DFT results

At the DFT (PBEsol) level, CaNbNO2 (P4mm) shows a c13 of 86.75 GPa, a c33 of 86.54 GPa, a c44 of 38.84 GPa, a Poisson's ratio (Voigt–Reuss–Hill average) of 0.304, a polycrystalline longitudinal elastic wave velocity vl of 6.072 km s⁻¹ and a polycrystalline transverse sound velocity of 3.223 km s⁻¹.

At the DFT (LDA) level, Pb3F4Br2 (P-3m1) shows a c13 of 35.36 GPa, a c33 of 58.54 GPa, a c44 of 14.88 GPa and a Poisson's ratio (Voigt–Reuss–Hill average) of 0.359.

According to DFT (LDA), CaB2GeO6 (R-3) has a c13 of 92.65 GPa, a c33 of 169.9 GPa, a c44 of 58.36 GPa, a Poisson's ratio (Voigt–Reuss–Hill average) of 0.285, a polycrystalline longitudinal elastic wave velocity vl of 7.998 km s⁻¹ and a polycrystalline transverse sound velocity of 4.385 km s⁻¹.

At the DFT (PBEsol) level, Mg2TiS4 (P-3m1) shows a c13 of 40.64 GPa, a c33 of 116.1 GPa, a c44 of 16.47 GPa, a Poisson's ratio (Voigt–Reuss–Hill average) of 0.343, a polycrystalline longitudinal elastic wave velocity vl of 5.590 km s⁻¹ and a polycrystalline transverse sound velocity of 2.735 km s⁻¹.

At the DFT (PBEsol) level, GaSiIO6 (P312) shows a c13 of 149.4 GPa, a c33 of 318.3 GPa, a c44 of 110.7 GPa, a Poisson's ratio (Voigt–Reuss–Hill average) of 0.319, a polycrystalline longitudinal elastic wave velocity vl of 7.586 km s⁻¹ and a polycrystalline transverse sound velocity of 3.910 km s⁻¹.

At the DFT (PBEsol) level, LiLaS2 (R-3m) shows a c13 of 27.41 GPa, a c33 of 54.83 GPa, a c44 of 19.44 GPa, a Poisson's ratio (Voigt–Reuss–Hill average) of 0.285, a polycrystalline longitudinal elastic wave velocity vl of 4.408 km s⁻¹ and a polycrystalline transverse sound velocity of 2.417 km s⁻¹.

At the DFT (PBEsol) level, IrCu (P4/nmm) shows a c13 of 199.6 GPa, a c33 of 263.8 GPa, a c44 of 150.9 GPa, an intraband plasma frequency ωp (isotropic average) of 4.896 eV, a ħω_p,ab of 4.811 eV and an intraband plasma frequency ωp (E ∥ c) of 5.060 eV.

At the DFT (PBEsol) level, TiTaN2 (P-3m1) shows a c13 of 178.8 GPa, a c33 of 713.6 GPa, a c44 of 215.3 GPa, a Poisson's ratio (Voigt–Reuss–Hill average) of 0.219, a polycrystalline longitudinal elastic wave velocity vl of 7.557 km s⁻¹ and a polycrystalline transverse sound velocity of 4.531 km s⁻¹.

At the hybrid DFT (HSE06) level, FePdS2 (P-6m2) shows a c13 of 52.92 GPa, a c33 of 328.0 GPa, a c44 of 20.02 GPa, a largest local magnetic moment (spin contribution) of 3.083 μB, a Poisson's ratio (Voigt–Reuss–Hill average) of 0.307 and a polycrystalline longitudinal elastic wave velocity vl of 4.521 km s⁻¹.

At the DFT (r2SCAN) level, MnPd5 (P-62m) (remark: not the ground state) shows a c13 of 119.8 GPa, a c33 of 264.9 GPa, a c44 of 45.16 GPa, a largest local magnetic moment (spin contribution) of 4.311 μB, a Poisson's ratio (Voigt–Reuss–Hill average) of 0.360 and a polycrystalline longitudinal elastic wave velocity vl of 4.674 km s⁻¹.

According to rVV10, NbVS3Te (P3m1) has a c13 of 14.05 GPa, a c33 of 57.41 GPa, a c44 of 6.49 GPa, a largest local magnetic moment (spin contribution) of 0.724 μB and a Poisson's ratio (Voigt–Reuss–Hill average) of 0.308.

According to DFT (PBEsol), IrPd2 (I4/mmm) (in the CoPd2 lattice) has a c13 of 323.6 GPa, a c33 of 482.1 GPa, a c44 of 188.5 GPa, a Poisson's ratio (Voigt–Reuss–Hill average) of 0.339, a polycrystalline longitudinal elastic wave velocity vl of 5.760 km s⁻¹ and a polycrystalline transverse sound velocity of 2.842 km s⁻¹.

According to DFT (LDA), magnesium telluride (R-3m) has a c13 of 9.95 GPa, a c33 of 29.98 GPa, a c44 of 9.55 GPa and a Poisson's ratio (Voigt–Reuss–Hill average) of 0.307.

According to DFT (PBEsol), MgTi2Cr (P4/mmm) has a c13 of 70.99 GPa, a c33 of 83.33 GPa, a c44 of 35.55 GPa, a Poisson's ratio (Voigt–Reuss–Hill average) of 0.365, a polycrystalline longitudinal elastic wave velocity vl of 5.370 km s⁻¹ and a polycrystalline transverse sound velocity of 2.477 km s⁻¹.

According to DFT (PBEsol), LaHfP2 (R-3m) has a c13 of 86.48 GPa, a c33 of 182.8 GPa, a c44 of 96.16 GPa, a Poisson's ratio (Voigt–Reuss–Hill average) of 0.256, a polycrystalline longitudinal elastic wave velocity vl of 5.196 km s⁻¹ and a polycrystalline transverse sound velocity of 2.974 km s⁻¹.

According to DFT (PBEsol), NaCaMgInBr6 (R3) has a c13 of 18.94 GPa, a c33 of 29.40 GPa, a c44 of 11.32 GPa, a Poisson's ratio (Voigt–Reuss–Hill average) of 0.339, a polycrystalline longitudinal elastic wave velocity vl of 3.128 km s⁻¹ and a polycrystalline transverse sound velocity of 1.544 km s⁻¹.

According to DFT (PBEsol), HgZn4Te5 (I-4m2) has a c13 of 39.45 GPa, a c33 of 67.01 GPa, a c44 of 28.99 GPa, a Poisson's ratio (Voigt–Reuss–Hill average) of 0.307, a polycrystalline longitudinal elastic wave velocity vl of 3.508 km s⁻¹ and a polycrystalline transverse sound velocity of 1.852 km s⁻¹.

At the DFT (LDA) level, CdZn3S3Se (R3m) shows a c13 of 48.22 GPa, a c33 of 141.9 GPa, a c44 of 24.25 GPa, a Poisson's ratio (Voigt–Reuss–Hill average) of 0.329, a polycrystalline longitudinal elastic wave velocity vl of 4.851 km s⁻¹ and a polycrystalline transverse sound velocity of 2.447 km s⁻¹.

At the AM05 level, Cu2ZnBr4 (P-42m) shows a c13 of 21.64 GPa, a c33 of 31.36 GPa, a c44 of 16.88 GPa, a Poisson's ratio (Voigt–Reuss–Hill average) of 0.316, a polycrystalline longitudinal elastic wave velocity vl of 2.837 km s⁻¹ and a polycrystalline transverse sound velocity of 1.472 km s⁻¹.

At the BLYP+D4+SOC level, FrCu3S2 (P-3m1) shows a c13 of 16.15 GPa, a c33 of 20.23 GPa, a c44 of 17.83 GPa, a Poisson's ratio (Voigt–Reuss–Hill average) of 0.302, a polycrystalline longitudinal elastic wave velocity vl of 2.555 km s⁻¹ and a polycrystalline transverse sound velocity of 1.361 km s⁻¹.

At the rVV10 level, TaRe3S4Se4 (P3m1) shows a c13 of 12.46 GPa, a c33 of 61.95 GPa, a c44 of 12.99 GPa, a largest local magnetic moment (spin contribution) of 0.330 μB and a Poisson's ratio (Voigt–Reuss–Hill average) of 0.367.

According to DFT (PBEsol), IrPb (P6_3/mmc) has a c13 of 131.0 GPa, a c33 of 251.9 GPa, a c44 of 87.28 GPa, a Poisson's ratio (Voigt–Reuss–Hill average) of 0.349, a polycrystalline longitudinal elastic wave velocity vl of 3.647 km s⁻¹ and a polycrystalline transverse sound velocity of 1.755 km s⁻¹.